DFT results

With r²SCAN+rVV10 with HSE06 band edges, we obtain for Fe on Zn's site in HgZn3Se4 in Pmn21 (site 2a at 0 0.83 0.49) (remark: further charges may be stable) an emission width at 300 K (electron capture at charge +1) of 0.24 eV.

Calculations on interstitial S in zinc-blende BeS in F-43m with r²SCAN with HSE06 band edges yield an emission width at 300 K (electron capture at charge +1) of 0.42 eV.

With r²SCAN+rVV10 with HSE06 band edges, we obtain for a S-on-Ge antisite defect in GeSiS3 in P21/c, monoclinic (remark: further charges may be stable) an emission width at 300 K (electron capture at charge -3) of 0.34 eV.

Calculations on a S-on-Bi antisite defect in AcBi3S6 in P21/m, monoclinic (at (0.34, 0.25, 0.9) on a 2e lattice site) with r²SCAN+rVV10 with HSE06 band edges (remark: further charges may be stable) yield an emission width at 300 K (hole capture at charge -1) of 0.35 eV.

Calculations on a Mn-on-Sn substitution in TiSn7O16 in Immm, orthorhombic (on the 2c site with fractional coordinates (0.5, 0.5, 0)) with r²SCAN with HSE06 band edges yield an emission width at 300 K (hole capture at charge -1) of 0.64 eV.

Calculations on a Li-on-Ca substitution in calcium metagermanate garnet (on the 8c site with fractional coordinates (0, 0, 0)) with r²SCAN with HSE06 band edges yield an emission width at 300 K (electron capture at charge 0) of 0.69 eV.

Calculations on a La-on-Ca substitution in Ca2PtSnO6 in P21/c, monoclinic with r²SCAN with HSE06 band edges (remark: further charges may be stable) yield an emission width at 300 K (hole capture at charge 0) of 0.58 eV.

Calculations on a N-on-O substitution in DyMoO4Cl in C2/m, monoclinic (Wyckoff 8j, x = 0.2, y = 0.31, z = 0.15) with r²SCAN with HSE06 band edges yield an emission width at 300 K (electron capture at charge 0) of 0.60 eV.

With r²SCAN with HSE06 band edges, we obtain for a K-on-Ba substitution in BaSr2MgSi2O8 in P-3m1, trigonal (remark: further charges may be stable) an emission width at 300 K (electron capture at charge 0) of 0.81 eV.

With r²SCAN with HSE06 band edges, we obtain for a Se-site vacancy in Ag2Al2SeS3 in C2, monoclinic an emission width at 300 K (hole capture at charge -1) of 0.33 eV.

Calculations on Ni on Zn's site in CdZnSe2 in I-42d with r²SCAN+rVV10 with HSE06 band edges yield an emission width at 300 K (electron capture at charge +1) of 0.26 eV.

Calculations on a C-on-Zr substitution in monoclinic zirconium(IV) oxide with DD-RSH-CAM yield an emission width at 300 K (electron capture at charge +1) of 0.78 eV.

Calculations on a Ca-site vacancy in CaS3O10 in P21/c, monoclinic with r²SCAN with HSE06 band edges (remark: further charges may be stable) yield an emission width at 300 K (electron capture at charge -1) of 0.90 eV.

Calculations on a Zn-on-Te antisite defect in ZnBeTe2 in Pmn21, orthorhombic (position 2a, x/a = 0, y/b = 0.1, z/c = 0.38) with r²SCAN+rVV10 with HSE06 band edges yield an emission width at 300 K (electron capture at charge 0) of 0.29 eV.

Calculations on a Se-on-O antisite defect in lanthanum oxyselenide (La2O2Se) in P-3m1, trigonal with r²SCAN with HSE06 band edges yield an emission width at 300 K (electron capture at charge +1) of 0.44 eV.

Calculations on Si on N's site in β-Si3N4 in P63/m (site 2c at 1/3 2/3 0.25) with r²SCAN with HSE06 band edges (remark: further charges may be stable) yield an emission width at 300 K (hole capture at charge -1) of 0.61 eV.

With r²SCAN with HSE06 band edges, we obtain for an O-site vacancy in monoclinic Sr2CaWO6 (at (0.27, 0.73, 0.45) on a 4e lattice site) (remark: further charges may be stable) an emission width at 300 K (hole capture at charge +1) of 0.69 eV.

With r²SCAN+rVV10 with HSE06 band edges, we obtain for a Br-on-Se substitution in monoclinic diarsenic triselenide in P21/c, monoclinic (at (0.13, 0.62, 0.6) on a 4e lattice site) an emission width at 300 K (hole capture at charge 0) of 0.35 eV.

Calculations on interstitial S in Cd4Se3S in Pmn21 with r²SCAN+rVV10 with HSE06 band edges yield an emission width at 300 K (electron capture at charge +1) of 0.31 eV.

Calculations on a native F interstitial in YSnF7 in P21/c, monoclinic with r²SCAN with HSE06 band edges yield an emission width at 300 K (electron capture at charge 0) of 0.86 eV.

Calculations on a Ti-on-Ta substitution in TaVO5 in P21/c, monoclinic (at (0.44, 0.75, 0.8) on a 4e lattice site) with r²SCAN with HSE06 band edges yield an emission width at 300 K (electron capture at charge 0) of 0.50 eV.

With r²SCAN with HSE06 band edges, we obtain for a S-on-P substitution in α-zinc diphosphide in P43212, tetragonal (Wyckoff position 8b at (0.01, 0.02, 0.37)) an emission width at 300 K (hole capture at charge 0) of 0.42 eV.

Calculations on Cl on O's site in Ca2ZrO4 in Pbam (site 4g at 0.23 0.04 0) with r²SCAN with HSE06 band edges (remark: further charges may be stable) yield an emission width at 300 K (hole capture at charge 0) of 0.66 eV.

Calculations on a N-on-O substitution in dreyerite (bismuth vanadium tetraoxide) with r²SCAN with HSE06 band edges yield an emission width at 300 K (electron capture at charge 0) of 0.65 eV.

With r²SCAN+rVV10 with HSE06 band edges, we obtain for a Li-on-Sr substitution in rock-salt strontium monoselenide in Fm-3m, cubic (remark: further charges may be stable) an emission width at 300 K (electron capture at charge 0) of 0.36 eV.

Calculations on a Se-site vacancy in Cu2AlBSe4 in I-4, tetragonal with r²SCAN with HSE06 band edges yield an emission width at 300 K (electron capture at charge 0) of 0.27 eV.

Calculations on Na on Ba's site in orthorhombic BaF2 in Pnma with r²SCAN with HSE06 band edges (remark: further charges may be stable) yield an emission width at 300 K (electron capture at charge 0) of 1.00 eV.

Calculations on an O-site vacancy in hafnon (hafnium(IV) silicate) with r²SCAN with HSE06 band edges (remark: further charges may be stable) yield an emission width at 300 K (electron capture at charge +1) of 0.79 eV.

Calculations on an O-site vacancy in CdZnO2 in Pna21, orthorhombic (position 4a, x/a = 0.06, y/b = 0.61, z/c = 0.36) with r²SCAN with HSE06 band edges (remark: further charges may be stable) yield an emission width at 300 K (hole capture at charge 0) of 0.40 eV.

With r²SCAN with HSE06 band edges, we obtain for a Mn-on-Zn substitution in AgZn3InS5 in P1, triclinic (position 1a, x/a = 0.5, y/b = 0.94, z/c = 0.79) an emission width at 300 K (electron capture at charge +1) of 0.24 eV.

With r²SCAN with HSE06 band edges, we obtain for a Nd-on-Cu substitution in BaCu2GeS4 in P3121, trigonal (remark: further charges may be stable) an emission width at 300 K (electron capture at charge +1) of 0.38 eV.

Calculations on a N-site vacancy in aluminium nitride (AlN) in Fm-3m, cubic with r²SCAN with HSE06 band edges yield an emission width at 300 K (electron capture at charge +2) of 0.69 eV.